Within DFT (r2SCAN), CaY$_3$Rh$_4$ (P4/mmm) is found to have an absorption of a small sphere in water (400 to 700 nm) of 26 μm²/μm³ and an absorption of a small sphere in water (700 to 1350 nm) of 5.9 μm²/μm³.

Sc$_6$AlSn (P4/mmm) was studied in DFT (r2SCAN), where its formation energy equals -0.38 eV per atom.

Na$_3$PaI$_6$Br$_2$ (C2/m) was studied in r2SCAN+rVV10, where its calculated band gap equals 1.44 eV.

Hole transport in Hf$_3$Pt$_4$Bi$_2$Sb$_2$ (I-42m) was studied in r2SCAN+SOC (remark: The undoped crystal's own electrons and holes change the coefficient by 10 μV/K or more up to 10¹⁸ per cm³ at 600 K and up to 10¹⁹ at 900 K, and the second set's often at heavier doping and lower temperature too. Those values, of which some even have their sign reversed, hang on the gap, and on giving electrons and holes the same relaxation time. HSE06 gives these bands a gap of 0.71 eV), where its Seebeck coefficient at 900 K (doping 1e+18 per cm³) equals -19 μV/K, its Seebeck coefficient at 900 K (doping 1e+19 per cm³) equals 346 μV/K, its Seebeck coefficient at 900 K (doping 1e+20 per cm³) equals 287 μV/K and its Seebeck coefficient at 900 K (doping 1e+21 per cm³) equals 118 μV/K.

Ca$_2$BeMnO$_5$ (Cmc2$_1$) was studied in r2SCAN+U, where its effective density of valence states at 300 K equals 6.6e+19 per cm³, its distance to the next valence band of its spin equals 0.00 eV and its distance to the valence top of the other spin equals 0.12 eV.

Within HSE06+SOC, an Al$_{0.5}$In$_{0.5}$P/Ga$_{0.75}$In$_{0.25}$P heterostructure on a (110) GaAs substrate is found to have a hole barrier from the first layer into the second of -0.329 eV, a calculated first layer's gap of 2.168 eV and a calculated second layer's gap of 1.899 eV.

Sr3ZrF10 (Cmcm) was studied in DFT (r2SCAN), where its nearest neighbours (Zr–F) equals 2.03 Å and its nearest neighbours (Sr–F) equals 2.46 Å.

Within r2SCAN with HSE06 band edges, a N-on-O substitution (N$_{\mathrm{O}}$) in tilasite (CaMg(AsO$_4$)F) (8f site at (0.11, 0.22, 0.62)) is found to have an emission width at 300 K (electron capture at charge 0) of 0.78 eV.